Computed values

With DFT (r2SCAN), we obtain for chalcopyrite AgAlTe₂ a frequency of the lowest Γ-point optical mode (negative values denote imaginary frequencies) of 31.83 cm^-1.